Calculated properties

Crystal, Space group, Method, Cell volume V (Z = 2) [Å³]
Gd₃Si₆N₁₁, P4bm, DFT (r2SCAN), 481.2